formula; space group; method; remark; result
Cs7AsTe2; P21/m; r²SCAN+rVV10; -; magnetic moment 0.00 μB/formula unit
Fe2WCSn; P4/mmm; optB86b-vdW+SOC; another spin order may be lower; total spin moment 3.39 μB/formula unit
Fe2AsCl; P4mm; PBE+D3(BJ); another spin order may be lower; total spin moment 4.64 μB per formula unit
TbB2H2; P-3m1; DFT (PBE); 4f moments left out; total spin moment 0.00 μB/formula unit
ScFeC2; P4/nmm; DFT-LDA; other calculations of this phase find no net moment; magnetic moment 1.01 μB per formula unit
Bi2RuAlO6; C2/m; DFT (PBEsol); another spin order may be lower; magnetic moment 0.74 μB/formula unit
Er3NiGa3Si2; P-62m; r2SCAN meta-GGA; 4f moments left out; magnetic moment 0.00 μB per formula unit
MgWMo2N6; R3m; r2SCAN meta-GGA; -; magnetic moment per formula unit 0.00 μB
Cr2Ga2S5; P63/mmc; rev-vdW-DF2; another spin order may be lower; magnetic moment 5.66 μB per formula unit
AlB2-type CrB2; -; r2SCAN meta-GGA; -; net magnetisation 0.00 μB per formula unit
Mg2TiB6; Pbam; r2SCAN meta-GGA; -; total magnetic moment 0.00 μB/formula unit
CsLiY2Ge2S6; R-3; r²SCAN+rVV10; -; magnetic moment 0.00 μB per formula unit